Compound	Symmetry	Case	Theory	Remark	Theoretical bandgap energy [eV]	observed
chalcopyrite LiGaTe2	I-42d	-	HSE	-	2.5	band gap = 2.41 eV (chalcopyrite, single crystal, 298 K)
GdCu5	P6/mmm	-	r²SCAN	-	0.0	-
orthorhombic OsTeSe	Pmn2_1	-	WC	-	0.7	-
triclinic KBi2ScTiOs2O12	P1	-	HSE	-	2.0	-
tetragonal Pt-Ni compound PtNi4	I4/m	-	HSE	-	0.0	-
monoclinic AgAl2O3I	Cm	-	HSE12	doubtful	0.6	-
Ag2GaAlTe4	I-4	-	GW (G0W0@r2SCAN)	-	1.8	-
monoclinic KFe(CO3)(PO4)	P2_1	-	HSE	-	1.3	-
monoclinic SnZn3Se2STe	Cm	-	GGA-PBEsol	-	0.8	-
cubic Gd3Au3Sb4 (gadolinium gold antimonide)	I-43d	-	HSE	-	0.9	-
rhombohedral LaYS2 (lanthanum yttrium sulfide)	R3m	-	vdW-DF3-opt1	-	0.0	-
KNa2CeBr6	R3	-	HSE	-	4.8	-
Ti3C2N	P-3m1	on the lattice of Zr3C2N	r2SCAN+SOC	-	0.0	-
monoclinic Na-Sn compound NaSn2	C2/m	-	HSE	-	0.1	-
MoCuPt	I4mm	-	HSE	-	0.0	-
cubic Na6NiBr6Cl2	Fm-3m	-	HSE	-	3.8	-
triclinic C6H7FO3	P1	at 4 GPa	r2SCAN+D3(BJ)	-	5.4	-
InAl5As6	C222	-	HSE	-	2.1	-
monoclinic KMgNiCl6 (potassium magnesium nickel chloride)	C2	-	HSE	-	1.5	-
Ti2CuSn	P4/mmm	-	HSE	-	0.0	-
rhombohedral Sc2CdO4 (scandium cadmium oxide)	R3m	on the lattice of Sc2ZnO4	HSE	-	4.0	-
monoclinic C14H12CdN6O6	P2_1/c	-	HSE	-	3.2	-
trigonal LiAgOsBr6 (lithium silver osmium bromide)	P-31c	-	HSE	-	1.1	-
Sr4Zr4O11	Amm2	-	HSE12	-	1.3	-
UBi	Pm-3m	-	r2SCAN+rVV10	-	0.0	-
monoclinic Nb-Cr compound Nb6Cr	C2/m	-1% uniaxial strain along [100]	optB86b-vdW	-	0.0	-
tetragonal Cs5AuBr4 (cesium gold bromide)	I4/mmm	-	HISS	-	3.3	-
Ti-Ir-Cu compound Ti4IrCu	-	slab cut parallel to the (110) plane, about 8 Å thick, with Li for the outermost Cu	r²SCAN	-	0.0	-
orthorhombic CsGe3As3	Pnma	-	DD-r2SCANH with spin-orbit coupling	-	1.5	-
AgPb2Cl5	C2/c	-	HSE	-	3.5	-
monoclinic La2ONCl	C2/m	-	HSE	-	3.2	-
triclinic V2P4S13	P-1	-	HSE	-	2.4	-